DFT (r2SCAN) gives CsCl-type ZrCo an absorptive part of the interband relative permittivity at 3 eV of 18 and an absorptive part of the interband relative permittivity at 5 eV of 12.
DFT (r2SCAN) predicts that SrAg5Ga7 [No. 44] has an absorptive part of the interband relative permittivity at 3 eV of 13 and an absorptive part of the interband relative permittivity at 5 eV of 3.8.
DFT (r2SCAN) predicts that Ba3Ir2Zn7 [No. 139] has an absorptive part of the interband relative permittivity at 0.5 eV of 61, an absorptive part of the interband relative permittivity at 0.75 eV of 21, an absorptive part of the interband relative permittivity at 1 eV of 9.7, an absorptive part of the interband relative permittivity at 1.25 eV of 5.7, an absorptive part of the interband relative permittivity at 1.5 eV of 7.2 and an absorptive part of the interband relative permittivity at 2 eV of 6.7.
DFT (r2SCAN) gives LaIr4In [No. 216] an absorptive part of the interband relative permittivity at 0.5 eV of 131, an absorptive part of the interband relative permittivity at 0.75 eV of 54, an absorptive part of the interband relative permittivity at 1 eV of 37, an absorptive part of the interband relative permittivity at 1.25 eV of 31, an absorptive part of the interband relative permittivity at 1.5 eV of 31 and an absorptive part of the interband relative permittivity at 2 eV of 40.
DFT (r2SCAN) gives Cr2Ir [No. 227] an absorptive part of the interband relative permittivity at 0.5 eV of 171, an absorptive part of the interband relative permittivity at 0.75 eV of 111, an absorptive part of the interband relative permittivity at 1 eV of 46, an absorptive part of the interband relative permittivity at 1.25 eV of 30, an absorptive part of the interband relative permittivity at 1.5 eV of 39 and an absorptive part of the interband relative permittivity at 2 eV of 41.
DFT (r2SCAN) gives Ni4S [No. 114] an absorptive part of the interband relative permittivity at 3 eV of 15 and an absorptive part of the interband relative permittivity at 5 eV of 6.6.